Formula & Space group & Method & DOS spin polarization at E_F [%] \\
\hline
monoclinic Cu₃Nb(PO₄)₄ & Pm, monoclinic & DFT (r2SCAN) & 100 \\
cubic CrMnBeAl & F4̄3m, cubic & DFT (r2SCAN) & -97 \\
triclinic Sr₃LaBi₄Cu₂O₁₂ & P1, triclinic & r²SCAN+U+rVV10 & 0.0 \\
tetragonal TiTa₂Nb₅ & I4/mmm, tetragonal & DFT (r2SCAN) & -6 \\